According to SevenNet-0 (machine-learned potential), cubic CoMn (space group Pm-3m) has a volume of 10.8 Å³/atom.
According to HSE, Al_Hf-Al_Hf in HZO (HfZrO4) (space group Pc) (ordered alloy phase) has a binding energy (positive if they attract) (Al_Hf(-1) + Al_Hf(-1) → Al_Hf–Al_Hf(-2)) of 0.13 eV.
At the r2SCAN's bands with HSE06's correction to the gap (with spin-orbit coupling) level, monoclinic CsGaP2 (space group P21) (temperature: 900, carriers: holes, doping: 19) shows a computed band gap with spin-orbit coupling of 2.44 eV.
According to r2SCAN+rVV10 with HSE06 band edges, Va_Cd in cubic Cd3MgS4 (space group P-43m) (growth conditions giving the lowest defect formation energy) (remark: further charges may be stable) has a formation energy with Fermi level at valence band top (charge +4) of 1.37 eV, a formation energy with Fermi level at valence band top (charge +3) of 1.39 eV, a formation energy with Fermi level at valence band top (charge +2) of 1.37 eV, a formation energy with Fermi level at valence band top (charge 0) of 2.96 eV, a formation energy with Fermi level at valence band top (charge -1) of 3.66 eV and a formation energy with Fermi level at valence band top (charge -2) of 5.19 eV.
According to PET-OMAD-S (machine-learned potential), orthorhombic BeHgS2 (space group Pmc21) has a lowest optical phonon at the zone centre (negative if imaginary) of 30.52 cm⁻¹, a mean lattice thermal conductivity at 300 K of 3.745 W/(m K) and a mean lattice thermal conductivity at 300 K with a single isotope of each element of 3.779 W/(m K).
At the r²SCAN level, orthorhombic yttrium oxytelluride (Y2O2Te) (space group Fddd) shows a vibrational free energy (50 K) of 45 meV/atom, a vibrational free energy (100 K) of 42 meV/atom, a vibrational free energy (200 K) of 27 meV/atom, a vibrational free energy (298 K) of 2 meV/atom, a vibrational free energy (600 K) of -112 meV/atom and a vibrational free energy (1000 K) of -322 meV/atom.
According to r²SCAN, rhombohedral In4Pd3Pt (space group R3) has a width of hyperbolic range of 0.00 eV and a mean interband ε2 from 800 to 2500 nm of 36.
At the r2SCAN+rVV10 level, C8H4Br6 (space group P21/c) shows an energy above hull of 214 meV/atom, a cohesive energy of 4.34 eV/atom and a density of 3.23 g/cm³.
At the r²SCAN level, monoclinic MnZr2 (space group C2/m) (remark: With all its spins parallel, the crystal lies 10 meV per spin above this order in r2SCAN, which is far less than in the model. So its spins don't follow the model, and none of these values can be relied on) shows a mean field temperature of 723 K, a Curie Weiss temperature of 424 K and a magnon bandwidth of 212 meV.
According to MACE-MPA-0+D3(BJ) (machine-learned potential), rhombohedral In4SSe3 (space group R3m) (+1% uniaxial strain parallel to [11-20]) has a lowest optical phonon at the zone centre (negative if imaginary) of 16.86 cm⁻¹.
According to r2SCAN+U, monoclinic F10PuRb4 (space group C2/m) has an energy above hull of 21 meV/atom and a density of 4.36 g/cm³.
At the r²SCAN level, monoclinic BiIrO4 (space group C2/c) shows a mean on site force constant (Bi) of 177 N/m, a mean on site force constant (Ir) of 604 N/m and a mean on site force constant (O) of 202 N/m.
At the HSE level, orthorhombic HfPt5 (space group Cmmm) shows a lowest optical phonon at the zone centre (negative if imaginary) of 94.23 cm⁻¹.
According to r2SCAN+rVV10, monoclinic Ca2LaScSe4 (space group P2/m) has a mean Bader basin volume (Ca) of 13.7 Å³, a mean Bader basin volume (La) of 22.2 Å³, a mean Bader basin volume (Sc) of 12.7 Å³ and a mean Bader basin volume (Se) of 34.1 Å³.
According to r2SCAN + SOC, electrons in the conduction band of monoclinic CuGaSeTe (space group Cc) (remark: The undoped crystal's own electrons and holes change the coefficient by 10 μV/K or more up to 10¹⁸ per cm³ at 900 K, and the second set's often at heavier doping and lower temperature too. Those values hang on the gap, and on giving electrons and holes the same relaxation time. r2SCAN usually makes a gap too narrow. HSE06 gives these bands a gap of 1.26 eV) has a highest power factor over relaxation time (with a coefficient of at least 100 microvolt per K, 300 K) of 1.1 ×10¹⁰ W/(m K² s) and a highest power factor over relaxation time (with a coefficient of at least 100 microvolt per K, 600 K) of 18 ×10¹⁰ W/(m K² s).
According to r²SCAN, orthorhombic GeTi (space group Cmcm) has a density of 6.263 g/cm³, a mean distance to the nearest neighbour of 2.560 Å, a lattice constant a of 3.620 Å, a lattice constant b of 9.569 Å, a lattice constant c of 3.689 Å and a mean distance from the Ti site to its 7 nearest neighbours of 2.682 Å. In the lab, GeTi (orthorhombic, Pmm2) shows a density of 5.86 g/cm³.